First-principles data

## CaIrO6Pb2 (space group P2_1/c, #14)
r²SCAN results
cell volume: 279.0 Å³
number of atoms in the cell: 20
volume per atom: 13.95 Å³

## Al5As2PSb2 (space group Cm, #8)
PBE results
cell volume: 508.5 Å³
number of atoms in the cell: 20
volume per atom: 25.42 Å³

## Ag2GaInS4 (space group I-42m, #121)
PBEsol results
cell volume: 359.3 Å³
number of formula units Z: 2

## B12Lu (space group Fm-3m, #225)
PET-OMat-S (machine-learned potential) results
cell volume (52 atoms): 413.9 Å³
volume per atom: 7.959 Å³

## Ag2BeSe4Sn (space group I-42m, #121)
r²SCAN results
cell volume (16 atoms): 391.4 Å³

## BeHg3S4 (space group P-43m, #215)
PBEsol results
cell volume (8 atoms): 176.5 Å³
volume per atom: 22.06 Å³

## C11b NbSi2 (space group I4/mmm, #139)
PET-OMat-S (machine-learned potential) results
cell volume (6 atoms): 89.28 Å³
volume per atom: 14.88 Å³

## CNZr2 (space group Fd-3m, #227)
r²SCAN results
cell volume (Z = 16): 805.1 Å³